Compound	Symmetry	System	Method	Remark	Result
magnesium zinc oxide (Mg$_4$ZnO$_5$)	C2/m	Zn interstitial ($\mathrm{Zn_{i}}$)	r2SCAN with HSE06 band edges	further charges may be stable	ZPL energy for hole capture by the +1 charge state 3.84 eV; reorganisation energy λ for hole capture by a centre of charge +1 1.23 eV; average phonon energy ⟨ħω⟩ for hole trapping at a defect of charge +1 71 meV; lower bound on the Huang–Rhys factor S for hole capture in charge state +1 17.2; classical hole capture barrier from the configuration coordinate diagram (initial charge +1) 1.39 eV; luminescence band maximum for radiative capture of a hole by the defect with charge +1 2.61 eV
copper tin oxide (Cu$_2$SnO$_3$)	Imm2	(132)-oriented surface, Cu termination above SnO$_2$ and, on the other side, CuO termination above SnO$_2$	DFT-r2SCAN	-	average surface formation energy 0.36 J/m²; average of the principal surface stresses (mean of both faces, tension positive) 0.9 N/m
La$_2$O$_4$	Amm2	-	DFT-r2SCAN	-	calculated bandgap 2.84 eV
Ge$_3$As$_2$Se$_6$	R$\bar{3}$m	As vacancy defect (VAs), at the defect's most favorable μ limit	r2SCAN+rVV10 with HSE06 band edges	Its formation energy is below zero at every Fermi level, so either the crystal takes up this defect in bulk, or a competing phase that would limit it isn't listed	formation energy ΔE$_f$ with the Fermi level at the center of the bandgap -1.90 eV
Ta-Nb compound Ta$_8$Nb$_3$	C2/m	-	DFT-r2SCAN	-	bare intraband plasma frequency ħω_p 7.34 eV; minimum unscreened plasma energy over polarizations 7.14 eV; lowest plasmon frequency 22.37 eV; −ε$_1$/ε$_2$ at 633 nm 0.45; α$_s$ (opaque sample) 31 %; daylight transmittance of a 10 nm film 39 %
calcium cobalt ruthenium boride (CaCoRu$_2$B$_2$)	Cmmm	-	DFT-r2SCAN	-	product of resistivity and electron mean free path along the least favourable axis 22.0 ×10⁻¹⁶ Ω m²
MnReIr8	P4/m	spins 120° spiral	AM05	-	net magnetic moment μ 0.00 μB per atom
Zn3BeSe4	I-42m	interstitial H	r2SCAN with HSE06 band edges	-	(+/−) thermodynamic transition level above the valence band edge 1.51 eV; (+/−) thermodynamic transition level below the conduction band edge 1.47 eV
yttrium vanadium sulfide (YVS$_4$)	I4$_1$/a	-	DFT-PBEsol	-	electron effective mass m* 1.36 m0
CuPuSnS3	P21/m	-	DFT-r2SCAN	-	magnetization 0.42 T
PrCd3P3	P63/mmc	-	DFT-r2SCAN	-	B/G 1.92; longitudinal acoustic velocity 4.52 km s⁻¹; v$_t$ 2.51 km s⁻¹; v$_m$ 2.79 km s⁻¹; T$_D$ 288 K; minimum lattice contribution to the thermal conductivity 0.64 W m-1 K-1
non-crystalline La-Ti-Hf-O (cation ratio La:Ti:Hf = 38:33:29)	-	-	r2SCAN+rVV10	a learned potential made the glass; this method failed its lab check; its conductivities tend to be low	harmonic (Allen-Feldman) thermal conductivity at 100 K 0.390 W m-1 K-1; harmonic (Allen-Feldman) thermal conductivity at 150 K 0.534 W m-1 K-1; harmonic (Allen-Feldman) thermal conductivity at 200 K 0.642 W m-1 K-1; harmonic (Allen-Feldman) thermal conductivity at 250 K 0.719 W m-1 K-1; harmonic (Allen-Feldman) thermal conductivity at 400 K 0.841 W m-1 K-1; harmonic (Allen-Feldman) thermal conductivity at 500 K 0.879 W m-1 K-1
barium bismuth fluoride (BaBi$_2$F$_{12}$)	P1	-	DFT-r2SCAN	-	powder d$_{eff}$ 1.06 pm/V; largest second-harmonic generation d coefficient for all-parallel polarisations 1.87 pm/V; Miller δ 0.367 pm/V
OsSbSe	P2$_1$/c	Os vacancy defect (VOs)	r2SCAN with HSE06 band edges	further charges may be stable	(0/−) thermodynamic transition level above the valence band edge 0.88 eV; (0/−) thermodynamic transition level below the conduction band edge 0.91 eV; (−/2−) thermodynamic transition level above the valence band edge 0.99 eV; (−/2−) thermodynamic transition level below the conduction band edge 0.80 eV; (2−/3−) thermodynamic transition level above the valence band edge 1.43 eV; (2−/3−) thermodynamic transition level below the conduction band edge 0.36 eV
La-Sc-Pt-Zn compound LaScPt$_2$Zn	I$\bar{4}$m2	(001) in-plane biaxial strain of +1.5%	DFT-HSE06	-	calculated bandgap 0.00 eV
titanium nickel germanide (TiNiGe)	Pnma	-	DFT-r2SCAN	-	avg. Bader charge (Ti) 1.41 e; avg. Bader charge (Ni) -0.48 e; avg. Bader charge (Ge) -0.93 e
barium indium gallium oxide (Ba$_3$InGa$_2$O$_8$)	C2/m	-	DFT-HSE06	-	size of the largest magnetic moment inside any oxygen atomic sphere 0.43 μB
Co$_2$Ge$_3$O$_8$	C2/m	(100)-oriented surface, film thickness 14.3 Å	DFT-PBEsol	-	largest on-site spin moment 2.492 μB
indium aluminum oxide (InAlO$_3$)	R3c	(0001) in-plane biaxial strain of -1.5%	DFT-PBEsol	-	electron effective mass m* 0.30 m0
Pb$_3$GeO$_6$	R$\bar{3}$	-	MACE-MPA-0 (machine-learned potential)	-	arithmetic mean of the Voigt and Reuss shear moduli 46.31 GPa; Hill Young's modulus E$_H$ 122.6 GPa; elastic tensor component C$_{11}$ 185.7 GPa; elastic tensor component C$_{12}$ 92.56 GPa; elastic tensor component C$_{13}$ 69.47 GPa; elastic tensor component C$_{33}$ 207.5 GPa
Ba-Au-Zn compound BaAu$_{11}$Zn	C2/m	-	DFT-r2SCAN	-	volume-normalised absorption cross-section of a small spherical particle in water over 400–700 nm 27 μm²/μm³; volume-normalised absorption cross-section of a small spherical particle in water over 700–1350 nm 3.6 μm²/μm³
sapphire (aluminum oxide)	-	Si–Hf defect pair (SiAl–HfAl)	PBE0	-	complex binding energy (energy cost of separating the pair) for $\mathrm{Hf_{Al}}^{•}$ + $\mathrm{Si_{Al}}^{•}$ -> ($\mathrm{Hf_{Al}}$–$\mathrm{Si_{Al}}$)$^{••}$ -0.36 eV; complex binding energy (energy cost of separating the pair) for $\mathrm{Hf_{Al}}^{•}$ + $\mathrm{Si_{Al}}$′ -> ($\mathrm{Hf_{Al}}$–$\mathrm{Si_{Al}}$)$^{×}$ 2.80 eV; complex binding energy (energy cost of separating the pair) for $\mathrm{Hf_{Al}}$′ + $\mathrm{Si_{Al}}$′ -> ($\mathrm{Hf_{Al}}$–$\mathrm{Si_{Al}}$)′′ 2.25 eV
Sb$_3$AsO$_6$	R$\bar{3}$m	-	r2SCAN+rVV10	-	formation enthalpy -1.41 eV/atom
Sc-Ru-In compound Sc$_6$Ru$_5$In	Immm	-	DFT-r2SCAN	-	real dielectric function ε$_1$(633 nm) -1.0; optical dielectric constant (imaginary part, 633 nm) 15